Calculated properties

With r²SCAN+rVV10, we obtain for Cu<sub>3</sub>Se<sub>2</sub>O<sub>6</sub>Cl<sub>2</sub> (C2/m) an elastic constant (C44) of 1.1 GPa, an elastic constant (C55) of 28.4 GPa, an elastic constant (C66) of 28.7 GPa, an elastic constant (C15) of -13.0 GPa, an elastic constant (C25) of -9.2 GPa and an elastic constant (C35) of -13.4 GPa.